Formula, Functional, Remark, κAF(100 K) [W/mK], κAF(150 K) [W/mK], κAF(200 K) [W/mK], κAF(250 K) [W/mK], κAF(400 K) [W/mK], κAF(500 K) [W/mK]
amorphous Hf74Ge26 oxide, r2SCAN+rVV10, a learned potential made the glass; this method failed its lab check; its conductivities tend to be low, 0.378, 0.519, 0.626, 0.706, 0.840, 0.882